formula & space group & method & V/N [Å^3/atom] \\
\hline
LaGaSiO & R3m & r2SCAN+rVV10 & 20 \\